Computed values

Within r2SCANh, trigonal Cr2N [P-31m] is found to have a spin magnetic moment of Cr of 2.57 μ_B.